Simulation summary

Within the study of adsorption in HSE06 (starting from r2SCAN's structures), the (001) face of C4N3Ti8 (#12) is found to have a HSE06-calculated oxygen adsorption energy ΔE_O of -2.762 eV.
Within the study of adsorption in HSE06 (starting from r2SCAN+rVV10's structures), the (010) face of Al2In4S9 (#36) is found to have a HSE06-calculated oxygen adsorption energy ΔE_O of 1.77 eV, an OH adsorption energy (HSE06) of 1.80 eV and a HSE06 adsorption energy difference E_ads(O) − E_ads(OH) of -0.03 eV.